DFT results

Within DFT (LDA), WCaS4 (I41/a) (remark: doubtful: it includes the strain energy of another functional's geometry) is found to have a formation energy of -0.98 eV/atom.
Within DFT-PBEsol, Li3YSc2S3Te3 (P31m) (-0.8% biaxial strain in the (10-10) plane) is found to have a strain energy E_s of 0.793 meV/atom and a mean in-plane stress (negative in compression) of -0.663 GPa.
Within r2SCAN + spin-orbit coupling, electrons as charge carriers in TiGe2O6 (C2/c) is found to have an absolute Seebeck coefficient S(T = 300 K) at doping level N = 1e+18 cm⁻³ of -659 uV/K, an absolute Seebeck coefficient S(T = 300 K) at doping level N = 1e+19 cm⁻³ of -461 uV/K, an absolute Seebeck coefficient S(T = 300 K) at doping level N = 1e+20 cm⁻³ of -268 uV/K and an absolute Seebeck coefficient S(T = 300 K) at doping level N = 1e+21 cm⁻³ of -114 uV/K.
amorphous 54.9Al2O3-22.1Y2O3-23SrO (mol%) was studied in r2SCAN+rVV10 (remark: a learned potential made the glass), where its minimum thermal conductivity at 300 K (Cahill-Pohl model) equals 1.1 W m⁻¹ K⁻¹, its high-T Cahill-Watson-Pohl minimum thermal conductivity equals 1.3 W m⁻¹ K⁻¹, its longitudinal wave velocity equals 6.11 km s⁻¹ and its shear wave velocity equals 3.31 km s⁻¹.
Y3AlSi3 (Cmcm) was studied in DFT-r2SCAN, where its calculated band gap equals 0.00 eV.
K2SrZn2H8 (R-3m) was studied in DFT-r2SCAN, where its energy above hull (E_hull) equals 10 meV/atom, its cohesion energy equals 2.29 eV/atom and its mass per unit volume equals 2.79 g/cc.
Within HSE06+D3, ThTe2 (P-3m1) is found to have a calculated band gap of 1.58 eV.
Within DFT-r2SCAN, FeO2 (P42/mnm) is found to have a mass per unit volume of 4.94 g/cc, an energy relative to competing phases of -11 meV/atom and a cohesion energy of 4.87 eV/atom.